DFT results

We ran r²SCAN+SOC on hole-type charge carriers in dmitryivanovite (calcium monoaluminate) (remark: The holes are so heavy that they may hop rather than move in bands, which the calculation assumes) and found that its thermopower S with 1e+18 carriers/cm³ at 900 K is 880 uV/K, its thermopower S with 1e+19 carriers/cm³ at 900 K is 682 uV/K, its thermopower S with 1e+20 carriers/cm³ at 900 K is 483 uV/K and its thermopower S with 1e+21 carriers/cm³ at 900 K is 287 uV/K.